hexagonal molybdenum vanadium sulfide MoVS4 (#187) was studied in DFT (LDA), where its magnetic moment per formula unit equals 0.27 μB. Within DFT-r2SCAN, orthorhombic FeCo2Pt3 intermetallic (#65) is found to have a magnetic moment of 8.49 μB per formula unit. triclinic C22H12Br4FeO2S16 (#1) was studied in r2SCAN+rVV10, where its magnetic moment per formula unit equals 4.90 μB. Within r2SCAN+rVV10, rhombohedral BiKTeSe (#160) is found to have a total magnetic moment of 0.00 μB per formula unit. Within DFT-r2SCAN, orthorhombic Au2Cs2TeS (#25) is found to have a net moment m per formula unit of 0.00 μ_B. Within DFT-r2SCAN, LiCoPd2 (Fm-3m) is found to have a net moment of 0.00 μB/formula unit. Mg7Sc5Ti6S24 (P-3m1) was studied in DFT-r2SCAN (remark: the magnetic order is undecided), where its total spin moment per formula unit equals 0.00 μB. Within r2SCAN+U, trigonal strontium manganese iron oxide Sr3Mn2FeO9 (#164) is found to have a magnetic moment of 12.0 μB/formula unit. Within PBE+U, TlPbV2F9 (C2/c) is found to have a magnetic moment per formula unit of 0.00 μB. Within DFT-r2SCAN, Ti5Au4 (I4/mmm) is found to have a net magnetic moment of 0.00 μB per formula unit. Within DFT-HSE06, monoclinic lead zinc copper oxide Pb4ZnCuO6 (#12) (remark: another spin order may be lower) is found to have a total magnetic moment of 1.00 μB/formula unit. Within TM, Ti3WAu2 (P4/mmm) (remark: doubtful; another spin order may be lower) is found to have a net moment per formula unit of 1.03 μB. cubic chromium rhodium nitride Cr3RhN (#221) was studied in DFT-PBEsol, where its net moment equals 0.36 μB/formula unit. orthorhombic gadolinium scandate was studied in HSE06+D3 (remark: in its own antiferromagnetic order), where its magnetic moment per formula unit equals 0.00 μB. Within DFT-r2SCAN, ZrCuGe (P63/mmc) is found to have a magnetic moment per formula unit of 0.00 μB. cubic cesium silver hydride CsAgH2 (#227) was studied in DFT-r2SCAN, where its net moment equals 0.00 μB/formula unit.